HSE06 with spin–orbit coupling gives mobile electrons in SnPtS$_{4}$ (P2/m) a (PF/τ)_max (300 K) of 21 ×10¹⁰ W/(m K² s), a (PF/τ)_max (600 K) of 55 ×10¹⁰ W/(m K² s) and a (PF/τ)_max (900 K) of 79 ×10¹⁰ W/(m K² s).